[PBEsol on HSE06 bands + spin-orbit coupling] selenium disulfide (C2), +1.5% uniaxial strain along [010]: electron mobility at 300 K (mean over directions) = 28.92 cm²/(V s), electron mobility at 300 K (along the stress) = 28.92 cm²/(V s), electron mobility at 300 K (across the stress, on average) = 28.92 cm²/(V s), hole mobility at 300 K (mean over directions) = 54.88 cm²/(V s), hole mobility at 300 K (along the stress) = 40.87 cm²/(V s), hole mobility at 300 K (across the stress, on average) = 61.89 cm²/(V s)
[PBEsol on HSE06 bands + spin-orbit coupling] Al2CS (P-4m2), at 4.5 GPa: electron mobility at 300 K (mean over directions) = 959.8 cm²/(V s), electron mobility at 300 K (in the basal plane) = 954.2 cm²/(V s), electron mobility at 300 K (along c) = 970.9 cm²/(V s), hole mobility at 300 K (mean over directions) = 189.4 cm²/(V s), hole mobility at 300 K (in the basal plane) = 128.9 cm²/(V s), hole mobility at 300 K (along c) = 310.3 cm²/(V s)